Calculated properties

BaZn2In2 [I4/mmm] was studied in DFT-r2SCAN, where its DOS at E<sub>F</sub> equals 0.40 per eV per atom. rhombohedral LaNiPtAl [#160] was studied in DFT-r2SCAN, where its DOS at E<sub>F</sub> equals 0.60 per eV per atom. monoclinic Sr<sub>3</sub>Ag<sub>2</sub>In<sub>4</sub> [#12] was studied in DFT-r2SCAN, where its DOS at E<sub>F</sub> equals 0.45 per eV per atom. tetragonal BaMg<sub>4</sub> [#139] was studied in DFT-r2SCAN, where its DOS at E<sub>F</sub> equals 0.51 per eV per atom. hexagonal La<sub>6</sub>ZnSn<sub>2</sub> [#189] was studied in DFT-r2SCAN, where its DOS at E<sub>F</sub> equals 0.73 per eV per atom. Within DFT-r2SCAN, orthorhombic ordered Hf<sub>0.5</sub>Zr<sub>1.5</sub>Co [#42] is found to have a DOS at E<sub>F</sub> of 0.79 per eV per atom. YScW2C3 [Cm] was studied in DFT-r2SCAN, where its DOS at E<sub>F</sub> equals 0.24 per eV per atom. orthorhombic Ba<sub>2</sub>Co<sub>4</sub>Ge<sub>3</sub>As [#38] was studied in DFT-r2SCAN, where its DOS at E<sub>F</sub> equals 0.27 per eV per atom.